monoclinic Mo3S2Se4 [Cm, #8] was studied in PET-OMat-S+D3(BJ) (machine-learned potential) (remark: without LO-TO splitting), where its highest zone-center phonon frequency equals 421 cm-1.

ScWB2 [P2/c] was studied in r2SCAN meta-GGA, where its formation energy equals -0.6 eV/atom.

Within r²SCAN+rVV10, triclinic C8H8N2O2 [P-1, #2] is found to have a distance to the next valence band of 0.01 eV.

Within MS0, bcc tungsten (remark: doubtful) is found to have a density of states within about 0.4 eV of the Fermi level of 0.565 states/eV per atom.